Computed values

AgAl (P6/mmm, no. 191) (on the lattice of AgIn) was studied in SCAN (remark: doubtful), where its density of states within about 0.2 eV of the Fermi level equals 0.364 states/eV per atom. Within HISS+SOC, WCo3Si5 (I-4m2) (-0.8% biaxial strain in the (001) plane) is found to have a density of states within about 0.2 eV of the Fermi level of 0.164 states/eV per atom.